{"formula": "RbKMg2BiSb", "sg": "Pmm2", "xc": "DFT (PBEsol)", "density [g/cm³]": 4.196, "mean distance to the nearest neighbour [Å]": 3.181}